We ran DFT (PBEsol) on Au4Zn4Ge [No. 139] and found that its density of states within about 0.2 eV of the Fermi level is 0.280 states/eV per atom, its shear modulus (Hill average) is 8.09 GPa, its Young's modulus (Hill average) is 23.76 GPa, its elastic constant C11 is 135.3 GPa, its elastic constant C12 is 129.5 GPa and its elastic constant C13 is 112.2 GPa.
When Ta2FeCu [No. 123] is calculated with PBEsol+SOC, the density of states within about 0.2 eV of the Fermi level is 0.665 states/eV per atom, the largest spin moment on one atom is 1.242 μB and the largest orbital moment on one atom, in size is 0.056 μB.
When Ti2TaC [No. 194] (at 15 GPa) is calculated with AM05, the density of states within about 0.2 eV of the Fermi level is 0.859 states/eV per atom.
When SmMn2Ge2 [No. 139] is calculated with PBEsol+U, the density of states within about 0.2 eV of the Fermi level is 0.700 states/eV per atom, the spin polarisation near the Fermi level is -13.40 % and the largest spin moment on one atom is 4.975 μB.
We ran HSE03 on NbZn2 [No. 71] (at the lattice parameters of NbPd2) and found that its density of states within about 0.2 eV of the Fermi level is 0.926 states/eV per atom and its mean Fermi velocity is 3.141 10⁵ m/s.
We ran DFT (PBEsol) on LaAlSi [No. 187] and found that its density of states within about 0.2 eV of the Fermi level is 0.204 states/eV per atom.
When the Pd5Ni (110) surface [No. 123] (d_slab = 5.8 Å) is calculated with hybrid DFT (HSE06), the density of states within about 0.2 eV of the Fermi level is 0.296 states/eV per atom, the spin polarisation near the Fermi level is -33.20 % and the largest spin moment on one atom is 1.513 μB.
When Mg5RhCu [No. 123] is calculated with r2SCAN+SOC, the density of states within about 0.2 eV of the Fermi level is 0.378 states/eV per atom.
We ran DFT-LDA on ZrCuGe2 [No. 129] and found that its density of states within about 0.2 eV of the Fermi level is 0.414 states/eV per atom.
When rhodium monoarsenide [No. 194] (at the lattice parameters of RhSb) is calculated with DFT (PBEsol), the density of states within about 0.2 eV of the Fermi level is 0.731 states/eV per atom and the mean Fermi velocity is 5.299 10⁵ m/s.
When ZrNbN2 [P4/mmm] (+2.25% shear strain between [110] and [001]) is calculated with WC, the density of states within about 0.2 eV of the Fermi level is 0.452 states/eV per atom and the mean Fermi velocity is 8.228 10⁵ m/s.
When CoMn [No. 221] is calculated with LDA (VWN), the density of states within about 0.2 eV of the Fermi level is 0.995 states/eV per atom, the mean Fermi velocity is 2.944 10⁵ m/s, the spin polarisation near the Fermi level is 80.30 % and the largest spin moment on one atom is 2.666 μB.
When SrAu3 [No. 166] (at the lattice parameters of SrZn3) is calculated with WC, the density of states within about 0.2 eV of the Fermi level is 0.253 states/eV per atom and the mean Fermi velocity is 7.660 10⁵ m/s.
When TaNbMoP3 [No. 38] is calculated with rev-vdW-DF2, the density of states within about 0.2 eV of the Fermi level is 0.315 states/eV per atom.
When TaZn [No. 129] is calculated with BLYP, the density of states within about 0.2 eV of the Fermi level is 0.898 states/eV per atom and the mean Fermi velocity is 4.113 10⁵ m/s.
We ran hybrid DFT (HSE06) on WNi5Al4 [P4/mmm] (-3% biaxial strain in the (001) plane) and found that its density of states within about 0.2 eV of the Fermi level is 0.378 states/eV per atom and its mean in-plane stress, positive in tension is -5.010 GPa.